Task: estimate the r²SCAN result for tetragonal GaInCu<sub>2</sub>S<sub>4</sub> (I-4, tetragonal).
Answer: density of states effective mass for electrons 0.14 m_0, conduction band effective density of states N<sub>c</sub> at 300 K 1.4e+18 cm⁻³, energy separation between the two lowest conduction bands 1.51 eV, valence-band hole effective mass 1.1 m_0, m*<sub>DOS</sub>,h 1.7 m_0 and effective density of states for holes at T = 300 K 5.6e+19 cm⁻³

Q: What does HSE06+D3(BJ) give for tetragonal Bi<sub>2</sub>CuNaO<sub>2</sub>S<sub>2</sub> (P-4m2, tetragonal)?
A: The average electron effective mass is 0.31 m_0.